Within r2SCAN+rVV10, monoclinic GdTlP2S6 in P2_1 is found to have a mean combined spin moment of each Gd atom and the polarization it induces of 7 μ_B.
tetragonal RuK2RbO4 in I-4 was studied in r2SCAN, where its mean combined spin moment of each Ru atom and the polarization it induces equals 1 μ_B.
NaGdGeO4 in Pnma was studied in r2SCAN, where its mean combined spin moment of each Gd atom and the polarization it induces equals 7 μ_B.
Within r2SCAN, Cs2Rb3OsO6 in C2/m is found to have a mean combined spin moment of each Os atom and the polarization it induces of 1 μ_B.
orthorhombic Zn5Ti in Immm was studied in r2SCAN (remark: With all its spins parallel, the crystal lies 0.42 meV per spin above this order in r2SCAN, which is far more than in the model. So its spins don't follow the model, and none of these values can be relied on), where its mean combined spin moment of each Ti atom and the polarization it induces equals 1.32 μ_B.
RbMgMoF6 in Imma was studied in r2SCAN+U, where its mean combined spin moment of each Mo atom and the polarization it induces equals 3 μ_B.
Within r2SCAN+U, monoclinic MoSrSiO5 in C2/c is found to have a mean combined spin moment of each Mo atom and the polarization it induces of 2 μ_B.
Within r2SCAN, tetragonal NiMnZr4 in I422 is found to have a mean combined spin moment of each Mn atom and the polarization it induces of 2.62 μ_B.
triclinic C9H14GdN3O10 in P-1 was studied in r2SCAN+rVV10, where its mean combined spin moment of each Gd atom and the polarization it induces equals 7 μ_B.
monoclinic MoWMg2O6 in P2_1/c was studied in r2SCAN+U, where its mean combined spin moment of each W atom and the polarization it induces equals 1 μ_B and its mean combined spin moment of each Mo atom and the polarization it induces equals 3 μ_B.
Within r2SCAN+U+rVV10, monoclinic V2MgI6 in C2/m is found to have a mean combined spin moment of each V atom and the polarization it induces of 3 μ_B.
Within r2SCAN, monoclinic OsGd2LiO6 in P2_1/c is found to have a mean combined spin moment of each Gd atom and the polarization it induces of 7 μ_B and a mean combined spin moment of each Os atom and the polarization it induces of 3 μ_B.